DFT results

When Lu2SnSe [R-3m] is calculated with HISS, the unit-cell volume (hexagonal axes, Z = 3) is 311.6 Å³.
We ran PBEsol on Cs₂Sn₂Te₅S [P1] and found that its unit-cell volume is 393.9 Å³ and its number of formula units Z is 1.
When CuAl₄ [R3̄m] is calculated with PBEsol, the unit-cell volume (hexagonal axes, 15 atoms) is 225.6 Å³.
When rock salt PbTe [Fm3̄m] is calculated with rev-vdW-DF2, the unit-cell volume (8 atoms) is 276.6 Å³.
When TbFe₅P₃ [Pnma] is calculated with r2SCAN, the unit-cell volume (36 atoms) is 479.9 Å³ and the volume per atom is 13.33 Å³.
When Mg3CuAl3Ge2 [P-62m] is calculated with r2SCAN, the unit-cell volume (Z = 1) is 155.2 Å³.
When YNbF₆ [C2/m] is calculated with r2SCAN, the unit-cell volume is 490.9 Å³ and the number of atoms in the cell is 32.
When Fe2CrRuO6 [R3] is calculated with r2SCAN+U, the unit-cell volume (hexagonal axes, 30 atoms) is 306.3 Å³.